[r²SCAN] YTh5 (space group No. 164): cell volume V = 387.8 Å³, number of formula units Z = 2
[PET-MAD-S 1.6 (machine-learned potential)] hexagonal close-packed Re: cell volume (2 atoms) = 29.45 Å³, volume per atom = 14.73 Å³
[LDA] Li2H2OSe (space group No. 6): cell volume V (Z = 1) = 68.36 Å³, volume per atom = 11.39 Å³
[HSE06] NaAlAsO4F (space group No. 15): volume of the conventional unit cell = 358.1 Å³, number of formula units Z = 4
[r²SCAN+rVV10] Al4SnSb2Te (space group No. 82): cell volume (Z = 2) = 473.6 Å³, volume per atom = 29.60 Å³
[r²SCAN] CsCuSe (space group No. 63): unit-cell volume (12 atoms) = 441.1 Å³
[r²SCAN+rVV10] LiPbAt3 (space group No. 156): unit cell volume (Z = 1) = 206.1 Å³
[PBEsol] NaLi5TePo2 (space group Imm2): volume of the unit cell = 456.4 Å³, number of formula units Z = 2